| Crystal | Symmetry | Functional | Remark | Result |
|---|---|---|---|---|
| orthorhombic Fe3 Ir3 Pd1 | Cmcm | TM | - | theoretical band gap 0.0 eV |
| K3ReO2(CN)4 | P-1 | DFT (r2SCAN) | - | electrons per atom (filled shells, O 2p) 4.8; band centre from the valence band top (filled shells, O 2p) -2.63 eV; electrons per atom (filled shells, N 2p) 3.6; band centre from the valence band top (filled shells, N 2p) -2.99 eV |
| monoclinic Ca2 In3 Pa1 Te6 | C2/m | r2SCAN+rVV10 | - | formation energy -1.0 eV per atom |
| MnB2 | P6/mmm | DFT (PBEsol) | not the ground state; without LO-TO splitting | highest zone-center phonon frequency 889 cm⁻¹ |